r2SCAN+rVV10 predicts that C6H8N2O4 in P21/c has a 2p orbital population per N atom (occupied states) of 3.6 and a band center ε_2p − E$_{VBM}$ of occupied N states of -4.04 eV.

r2SCAN+U gives mangangordonite (MnAl$_{2}$(PO$_{4}$)$_{2}$(OH)$_{2}$·8H$_{2}$O) a 3p orbital population per P atom (occupied states) of 1.1, a band center ε_3p − E$_{VBM}$ of occupied P states of -6.35 eV, a 2p orbital population per O atom (occupied states) of 5.1 and a band center ε_2p − E$_{VBM}$ of occupied O states of -4.65 eV.